| crystal | space group | system | experimental value | functional | conduction band minimum below the vacuum level [eV] |
|---|---|---|---|---|---|
| orthorhombic lanthanum indium oxide | Pnma, no. 62 | (001) face, O termination above 2 O and La, from the bulk band edges | - | hybrid DFT (HSE06) | 1.80 |
| rock-salt lead monoselenide | Fm-3m, no. 225 | (210) face, PbSe termination above PbSe, from the bulk band edges | PbSe (Fm-3m): surface electron affinity = 4.2 eV | r2SCAN+rVV10 | 3.95 |
| monoclinic Cr(SO4)F | C2/c, no. 15 | (11-1) face, O termination above S, O and 2 O, from the bulk band edges | - | hybrid DFT (HSE06) | 6.28 |
| rhombohedral trimagnesium dinitride (Mg3N2) | R-3c, no. 167 | (11-20) face, 8.1 Å slab | - | DFT (PBEsol) | 2.55 |
| monoclinic Cu2HgSiSeS3 | Cm, no. 8 | (110) face, a half-occupied layer of Hg termination above S, from the bulk band edges | - | DFT (r2SCAN) | 4.46 |
| tetragonal rutile tin(IV) oxide | - | (101) face, 10.7 Å slab | SnO2 (P42/mnm): surface electron affinity = 4.3 eV | DFT (PBEsol) | 6.55 |
| orthorhombic ordered CdS0.5Te0.5 | Pmn21, no. 31 | (100) face, 13.1 Å slab | - | TASK | 3.28 |
| hexagonal Ba2CrNbO6 | P63/mmc, no. 194 | (10-12) face, a half-occupied layer of O termination above Nb, from the bulk band edges | - | hybrid DFT (HSE06) | 2.82 |
| Cd2SnSiAs4 | I-4 | (101) surface, ending in As over Cd, from the bulk band edges | - | r2SCAN+rVV10 | 4.54 |
| tetragonal Ba5Bi3O | I4/mcm, no. 140 | (001) face, 0.5 Ba (out of 2 Ba) termination above BaBi2, from the bulk band edges | - | r2SCAN+rVV10 | 1.83 |
| HfV2MoO6 | R3 | (11-20) surface, ending in O over O, O and HfV2Mo, from the bulk band edges | - | r2SCAN+U | 3.68 |
| orthorhombic lanthanum iron oxide | - | (100) face, 2 O termination above La, from the bulk band edges | - | hybrid DFT (HSE06) | 2.85 |